First-principles data

Calculations on a Ca-on-Ti antisite in TiCaTeO6 (P312) with r2SCAN with HSE06 band edges (remark: further charges may be stable) yield a transition level above valence band (-1/-2) of 2.25 eV and a transition level below conduction band (-1/-2) of 2.05 eV.
Calculations on an O vacancy in M-type TaTbO4 (8f (0.24, 0.47, 0.21)) with r2SCAN with HSE06 band edges (remark: 4f levels left out) yield a transition level above valence band (+2/+1) of 3.42 eV, a transition level below conduction band (+2/+1) of 2.29 eV, a transition level above valence band (+1/0) of 3.83 eV, a transition level below conduction band (+1/0) of 1.87 eV, a transition level above valence band (0/-1) of 5.11 eV and a transition level below conduction band (0/-1) of 0.60 eV.
With DFT-PBEsol, we obtain for InKO2 (P63/mmc) a lowest optical phonon at the zone centre (negative if imaginary) of 53.01 cm⁻¹, a mean lattice thermal conductivity at 300 K of 8.943 W/(m K), a lattice thermal conductivity across the c axis at 300 K of 10.91 W/(m K), a mean lattice thermal conductivity at 300 K with a single isotope of each element of 9.006 W/(m K), a mean electronic relative permittivity of 3.930 and a long-wavelength refractive index (mean over directions) of 1.982.
With Boltzmann equation in PET-MAD, on a structure that the potential relaxed and DFT didn't, we obtain for Ga2O3 (C2/m) (temperature: 300) a share of the lattice thermal conductivity that is tunnelling between modes at 300 K by the Boltzmann equation in a learned potential of 1.92 %, a share of the heat-carrying phonons' scattering that is by four-phonon collisions at 300 K by the Boltzmann equation in a learned potential of 5.4 %, a free path beyond which half of the heat is carried at 300 K by the Boltzmann equation in a learned potential of 51.6 nm, a lattice thermal conductivity along a at 300 K by the Boltzmann equation in a learned potential of 10.98 W/(m K), a lattice thermal conductivity along b at 300 K by the Boltzmann equation in a learned potential of 20.54 W/(m K) and a lattice thermal conductivity along c at 300 K by the Boltzmann equation in a learned potential of 16.05 W/(m K). When Ga2O3 (β, C2/m) is measured, the thermal conductivity is 21 W/(m K).
With HSE12s, we obtain for an atomically thin sheet of Sn3V2Se10 (C2/m) (number of layers: 1) (remark: doubtful: this k-mesh is coarse for a metal) a work function of 6.49 eV.
With DFT-r2SCAN, we obtain for Ru7U4Ge6 (Im-3m) a states at Fermi level with spin-orbit coupling of 1.05 per eV per atom.
Calculations on Zn2ScY (P4/mmm) with DFT-r2SCAN yield a field gradient Vzz (Zn) of 0.57 ×10²¹ V/m², a field gradient's asymmetry (Zn) of 0.18, a quadrupole coupling size (Zn) of 1.69 MHz and a highest NQR line (Zn) of 0.504 MHz.
Calculations on TiTe2 (R-3m) with HSE06+D3(BJ) (remark: without LO-TO splitting) yield a top optical phonon of 304 cm⁻¹.